Formula; Space group; Case; Method; Remark; Result
monoclinic YIn3S6; P21/m, no. 11; Sn atom occupying an In lattice site, 2e site at (0.98, 0.25, 0.7), most favorable growth conditions for the defect; r2SCAN with HSE06 band edges; -; "formation energy with Fermi level at valence band top (charge +1) -1.13 eV; formation energy with Fermi level at valence band top (charge -1) 2.25 eV"
monoclinic C18H6F6N2O4; P21/c, no. 14; vacancy on the H sublattice, Wyckoff 4e, x = 0.23, y = 0.73, z = 0.07, equilibrated with the competing phases the compound would decompose into; r2SCAN+rVV10 with HSE06 band edges; further charges may be stable; "formation energy with Fermi level at valence band top (charge 0) 1.67 eV; formation energy with Fermi level at valence band top (charge -1) 4.99 eV"
2H-MoTe2; P63/mmc; Sb on Te's site, in the growth that favours it most; r2SCAN+rVV10 with HSE06 band edges; further charges may be stable; "formation energy with Fermi level at valence band top (charge 0) 1.15 eV; formation energy with Fermi level at valence band top (charge -1) 1.23 eV"
orthorhombic Ag2HgSnSe4; Pmn21, no. 31; Li atom occupying a Hg lattice site, at the chemical potential limit most favorable to the defect; r2SCAN+rVV10 with HSE06 band edges; further charges may be stable; "formation energy with Fermi level at valence band top (charge +1) 1.03 eV; formation energy with Fermi level at valence band top (charge -1) 0.52 eV"